{"compound": "Ti2Cu7", "space_group": "Fmmm", "method": "PET-OMat-S (machine-learned potential)", "unit cell volume (Z = 4) [Å³]": 466.6}